According to r²SCAN, Al1 Fe3 Mn4 (space group Immm) (remark: metallic, and in good metals electrons carry most of the heat) has a bulk modulus divided by modulus of rigidity of 1.59, a longitudinal sound velocity of 5.53 km/s, a S-wave velocity V_S of 3.23 km/s, a Debye-averaged speed of sound of 3.59 km/s, a Debye temperature (Θ_D) of 457 K and a minimum lattice thermal conductivity κ_min of 1.2 W/m·K.

At the r²SCAN level, F6 Li1 Rb2 Sc1 (space group Fm-3m) shows a volume of 14.3 Å^3/atom.

According to r²SCAN+rVV10, Ca1 K8 Se6 (space group I-42m) has a volume of 29.8 Å^3/atom.

At the r²SCAN level, Au1 Ga1 Sc2 (space group P4/mmm) shows a magnitude of C_Q(Ga) of 2.12 MHz and a max. NQR freq. (Ga) of 1.06 MHz.

According to HSE, the point defect S_O in a-Ge33.33O66.67 (averaged over sites) (remark: this method missed its lab check; a learned potential made the glass; only 2 of 6 sites gave a value) has a vertical trap level above the valence band edge for q = +2 → +1 of 4.00 eV and a vertical CTL (+2 → +1) depth from the CBM of 1.14 eV.

According to MACE-MPA-0 (machine-learned potential), Ga1 Mg1 Pt6 (space group P4/mmm) has a C44 of 91.36 GPa, a Poisson's ratio from the Hill-averaged bulk and shear moduli of 0.346, a longitudinal sound velocity v_l (polycrystalline) of 4.022 km/s, a speed of sound (shear waves, polycrystal) of 1.953 km/s and a Debye characteristic temperature from elastic data of 262.5 K.

According to r²SCAN+U, BiCoOsO6 (space group P312) has a theoretical band gap of 0.00 eV.

According to r²SCAN, Ag6 La5 Sr1 (space group Cmmm) has a G of 18.6 GPa, an E of 49.8 GPa, a Poisson coefficient of 0.34, a density ρ of 7.06 g/cm3, a bulk modulus (K) of 50.7 GPa and an A^U of 0.18.

At the r²SCAN+rVV10 level, P63mc MgTe(10-10) on C2/c MgGeO3(110) shows a work of interfacial separation of 0.699 J m-2, a smallest cross-interface atomic separation of 1.96 Å and an interfacial dipole energy of 1.10 eV.

According to r²SCAN, Ag2 Cd1 S4 Si1 (space group I-4) has a density ρ of 4.50 g/cm3, a formation energy ΔE_cp relative to the most competing phases of -10 meV atom⁻¹ and a cohesive energy of 3.49 eV/atom.

According to r²SCAN, Cu1 In1 O8 W2 (space group C2/c) has a highest infrared-active longitudinal optical mode frequency of 853 1/cm.

At the r²SCAN shifted to the HSE06 gap level, KTlO2 (space group R-3m) shows a real part of the refractive index at 589 nm with the electric field perpendicular to c of 2.29 and an index of refraction for c-polarized light (589 nm) of 2.12.